Simulation summary

NiAs-type TiAs (space group P63/mmc)
functional: r2SCAN
volume of the conventional unit cell (4 atoms): 70.52 Å³

CaIn2Ir4Ge4 (space group I-42m)
functional: PBEsol
cell volume V (Z = 2): 413.1 Å³
volume per atom: 18.78 Å³

strontium molybdenum sulfide SrMoS3 (space group Pm-3m, No. 221)
functional: PET-MAD-S 1.6 (machine-learned potential)
unit cell volume: 106.5 Å³
number of atoms in the cell: 5

AuSbTe2 (space group R3m, No. 160)
functional: PBEsol
unit cell volume (hexagonal axes): 316.6 Å³
number of atoms in the cell: 12

titanium (Ti) (space group Cmcm, No. 63)
functional: PBEsol
cell volume: 66.53 Å³
number of atoms in the cell: 4

Ti3W5 (space group Im-3m)
functional: r2SCAN
volume of the unit cell (Z = 2): 252.9 Å³

hexagonal lithium iodide
functional: PBE
volume of the conventional unit cell (Z = 2): 134.8 Å³

WTeMoO9 (space group P3m1, No. 156)
functional: PET-OMat-S (machine-learned potential)
unit cell volume (Z = 1): 168.0 Å³
volume per atom: 14.00 Å³